Computed values

Calculations on Fe2CoPd (P4/mmm) with PET-OMat-S (machine-learned potential) yield a unit cell volume (Z = 1) of 50.71 Å³.
With BEEF-vdW, we obtain for Rb4GeP4Se12 (Pca21, #29) a unit cell volume of 2841 Å³ and a number of atoms in the cell of 84.
Calculations on Lu2O2Se (P63/mmc) with r²SCAN yield a unit cell volume (10 atoms) of 162.1 Å³ and a volume per atom of 16.21 Å³.
Calculations on VCaNO2 (I4/mcm, #140) with PET-OMat-S (machine-learned potential) yield a volume of the unit cell of 221.1 Å³, a number of formula units Z of 4 and a volume per atom of 11.06 Å³.
With HSE, we obtain for WMo5H6 (P-62m, #189) a unit cell volume (Z = 1) of 102.9 Å³.
With PET-OMat-S (machine-learned potential), we obtain for InAl3V2Hf (Fmm2, #42) a conventional cell volume (28 atoms) of 469.1 Å³.
Calculations on LiCl (P42/mnm) with r2SCAN+D4 yield a volume of the unit cell (Z = 4) of 168.1 Å³.
Calculations on TlMnCl3 (P4/mbm) with r2SCAN+U yield a unit-cell volume of 252.7 Å³, a number of formula units Z of 2 and a volume per atom of 25.27 Å³.
With MACE-MPA-0 (machine-learned potential), we obtain for Pd9Fe2Mn (P4/mmm, #123) a conventional cell volume of 180.1 Å³ and a number of atoms in the cell of 12.
Calculations on PbAgF6 (P-1, #2) with WC (remark: doubtful: it relaxed to a cell whose proportions differ from the given one's by over 8%) yield a volume of the unit cell of 117.1 Å³ and a number of atoms in the cell of 8.
With GGA-PBEsol, we obtain for CsCdCoH6 (P312) a unit cell volume (Z = 1) of 118.8 Å³.
Calculations on Cs2PdO2 (Immm) with BEEF-vdW yield a unit cell volume of 216.4 Å³ and a number of formula units Z of 2.
With r²SCAN, we obtain for AlCrCo2 (Fm-3m, #225) a volume of the unit cell of 181.9 Å³ and a number of atoms in the cell of 16.
Calculations on V2BaO6 (C2/m, #12) with PET-OMat-S (machine-learned potential) yield a unit cell volume (Z = 2) of 342.6 Å³ and a volume per atom of 19.04 Å³.
With GGA-PBEsol, we obtain for HTaO3 (R-3) a unit cell volume (hexagonal axes) of 339.7 Å³, a number of atoms in the cell of 30 and a volume per atom of 11.32 Å³.
With SevenNet-0 (machine-learned potential), we obtain for TiZr2WN2 (Amm2, #38) a unit-cell volume (Z = 2) of 173.9 Å³.
With r2SCAN+D3(BJ), we obtain for PtNbSe3Te (P3m1, #156) a conventional cell volume of 139.6 Å³ and a number of atoms in the cell of 6.
Calculations on MgLiCsTe2 (C2/m, #12) with r²SCAN yield a conventional cell volume of 703.2 Å³ and a number of formula units Z of 4.
Calculations on PbSi3Ge4 (Pm, #6) with PET-MAD-S 1.6 (machine-learned potential) yield a unit cell volume (Z = 1) of 190.8 Å³.
With PET-OMat-S (machine-learned potential), we obtain for Al6AuCuLa6Si4 (P-62m, #189) a volume of the conventional unit cell (Z = 1) of 402.6 Å³.
With LDA, we obtain for CoCrCl6 (R3, #146) a volume of the conventional unit cell (hexagonal axes) of 444.2 Å³ and a number of formula units Z of 3.
With MACE-MPA-0+D3(BJ) (machine-learned potential), we obtain for WZnO4 (F-43m, #216) a unit cell volume of 647.6 Å³ and a number of formula units Z of 4.
Calculations on TaSrF6 (R-3m, #166) with r²SCAN yield a unit cell volume (hexagonal axes) of 505.4 Å³ and a number of atoms in the cell of 24.
Calculations on Ga2GeN (P63/mmc, #194) with GGA-PBEsol yield a volume of the unit cell of 110.8 Å³, a number of atoms in the cell of 8 and a volume per atom of 13.84 Å³.
With GGA-PBEsol, we obtain for ZrPbO3 (Pnma, #62) a unit-cell volume of 278.7 Å³, a number of atoms in the cell of 20 and a volume per atom of 13.93 Å³.
Calculations on TiZrSiGe (Pm, #6) with LDA yield a unit cell volume (8 atoms) of 128.9 Å³.
With PET-MAD-S 1.6 (machine-learned potential), we obtain for HfSiGe2 (P3m1, #156) a unit-cell volume (Z = 3) of 295.5 Å³.
Calculations on C18H32N4O4 (P-1) with r2SCAN+rVV10 yield a unit cell volume (58 atoms) of 485.5 Å³ and a volume per atom of 8.370 Å³.
Calculations on Zn8S3Se4Te (P4/mmm, #123) with GGA-PBEsol yield a unit cell volume of 289.7 Å³ and a number of formula units Z of 1.
With SevenNet-0 (machine-learned potential), we obtain for Rb4OBr2 (I4/mmm, #139) a unit cell volume of 533.2 Å³ and a number of formula units Z of 2.
Calculations on IrKSe2 (P-3m1, #164) with HSE yield a cell volume V of 92.34 Å³ and a number of formula units Z of 1.
Calculations on Co2Cs3O5 (P212121, #19) with HSE yield a volume of the conventional unit cell (40 atoms) of 830.4 Å³.